DFT results

BEEF-vdW, on RPBE's structures run on CaYAl4 (space group F-43m), (110) surface plane, slab: large finished: adsorption energy of Cl by BEEF-vdW = -2.51 eV